DFT results

| Formula | Symmetry | Case | Functional | Remark | Result |
|---|---|---|---|---|---|
| Tl2PbIn2I6 | C2/m, No. 12 | - | r2SCAN+rVV10 | - | number of 5s electrons per indium atom in filled states 2.0; mean energy of the filled indium 5s states measured from the valence band edge -2.84 eV; number of 5p electrons per indium atom in filled states 1.0; number of 5p electrons per iodine atom in filled states 5.2; mean energy of the filled iodine 5p states measured from the valence band edge -2.21 eV |
| Y2NiAl8 | P4/mmm | - | r2SCAN | - | number of 4d electrons per yttrium atom in filled states 2.7; occupied Y 4d band centre relative to EF -2.61 eV; number of 3d electrons per nickel atom in filled states 8.9; occupied Ni 3d band centre relative to EF -2.81 eV; number of 3p electrons per aluminum atom in filled states 2.1; occupied Al 3p band centre relative to EF -3.46 eV |
| Bi4GeTe6S | P-3m1 | - | r2SCAN + SOC | The undoped crystal's own electrons and holes change the coefficient by 10 μV/K or more up to 10¹⁹ per cm³ at 300 K, up to 10²⁰ at 600 K and up to 10²⁰ at 900 K, and the second set's often at heavier doping and lower temperature too. Those values, of which some even have their sign reversed, hang on the gap, and on giving electrons and holes the same relaxation time. r2SCAN can close a real gap. HSE06 gives these bands a gap of 0.06 eV | intrinsic a-axis conductivity per unit relaxation time (σa/τ) at T = 300 K 0.73 ×10¹⁸ per Ω m s; intrinsic a-axis conductivity per unit relaxation time (σa/τ) at T = 600 K 2.5 ×10¹⁸ per Ω m s; intrinsic a-axis conductivity per unit relaxation time (σa/τ) at T = 900 K 4.8 ×10¹⁸ per Ω m s |
| SrCuPu2N4 | Cmcm | - | r2SCAN | - | volume per atom 15 Å³/atom |
| BaAu2SiS4 | I222 | - | r2SCAN+rVV10 | - | mass density 5.95 g/cm3; crystal binding energy relative to isolated atoms 4.35 eV/atom |
| PbClI | P3m1, No. 156 | atomically thin sheet, 2-layer-thick film | rev-vdW-DF2 | doubtful | surface ionization potential (IP) 6.6 eV |
| Ca2Au7Ga | P-4m2, No. 115 | - | r2SCAN | - | imaginary part of the interband dielectric function at 0.5 eV 110; imaginary part of the interband dielectric function at 0.75 eV 66; imaginary part of the interband dielectric function at 1 eV 35; imaginary part of the interband dielectric function at 1.25 eV 23; imaginary part of the interband dielectric function at 1.5 eV 17; imaginary part of the interband dielectric function at 2 eV 9.9 |
| substitutional Ni on the Ti site at the C54-TiSi2(010)/Si(001) interface | - | 1.35×10¹⁴/cm² | HSE06 | another sort of site lies lower; the contact is strongly strained; an idealized interface; the same calculation in r2SCAN failed its lab check | E_seg (bulk C54-TiSi2 → interface) -1.49 eV |
| La3MgZn2 | P4/mmm | - | r2SCAN | - | N(EF) 0.95 per eV per atom |
| CuBe2GaS4(101) slab | I-42m, No. 121 | half a layer of Cu termination above S | r2SCAN | - | surface energy 0.7 J/m2 |
| BaSrMgNbO6 | F-43m | - | r2SCAN | - | volume per atom 13 Å³/atom |
| cubic BAs | - | Be_B-V_B complex | r2SCAN | - | (0/1-) acceptor level above the valence band 0.26 eV; (1-/2-) double acceptor level above the valence band 0.84 eV; (2-/3-) triple acceptor level above the valence band 1.24 eV |
| V(OH)3 | P-1, No. 2 | - | r2SCAN+U | - | formation energy from the elements -1.6 eV/atom |
| CdSb2(110) slab | Pna2_1, No. 33 | Cd termination above CdSb2, from the bulk band edges | r2SCAN+rVV10 | - | surface ionization potential (IP) 4.6 eV |
| ZrS | P4/nmm | S 2p core level, reference: 2H-TaS2, in space group 194 | r2SCAN | - | core-electron binding energy (CEBE) measured from the Fermi level 162.94 eV; core-level binding energy shift 2.13 eV; initial-state contribution to the binding energy shift 1.98 eV; core-hole screening contribution to the binding energy shift 0.15 eV |
| LaAu2GaSi | P4/nmm | - | r2SCAN | - | number of 4s electrons per gallium atom in filled states 1.2; occupied Ga 4s band centre relative to EF -6.55 eV; number of 4p electrons per gallium atom in filled states 2.3; occupied Ga 4p band centre relative to EF -3.24 eV; number of 3p electrons per silicon atom in filled states 3.0; occupied Si 3p band centre relative to EF -3.53 eV |
| SrTmCuSe3 | Cmcm, No. 63 | - | r2SCAN | - | formation energy from the elements -1.8 eV/atom |
| WMnFeAl | F-43m, No. 216 | - | r2SCAN | - | formation energy from the elements -0.1 eV/atom |
| Mg2NiIr5B2(110) slab | P4/mbm, No. 127 | - | RPBE | - | DFT-RPBE adsorption energy E_ads of O -0.13 eV; OH adsorption energy (RPBE) -1.38 eV; E_ads(O) − E_ads(OH) (RPBE) 1.25 eV |
| tetragonal AgGaS2 | - | F_S center | HSE06 | - | (1+/1-) transition level above the valence band 1.84 eV; (1+/1-) transition level below the conduction band 0.44 eV |
| Ba2CrNbO6 | Fm-3m, No. 225 | - | PBEsol | not the ground state | volume per atom 13 Å³/atom |
| RhIr2Al3 | P4/mmm | - | r2SCAN | - | N(EF) 0.21 per eV per atom |
| ZnIn2SnAs4 | I-42m, No. 121 | - | r2SCAN+rVV10 | may be too low, without LO-TO splitting | largest phonon frequency in the Brillouin zone 236 cm-1 |
| MgMn5O9F | P1, No. 1 | - | r2SCAN+U | - | elastic stiffness C11 275 GPa; elastic stiffness C12 31.7 GPa; elastic stiffness C13 57.2 GPa; elastic stiffness C22 94.8 GPa; elastic stiffness C23 31.6 GPa; elastic stiffness C33 184 GPa |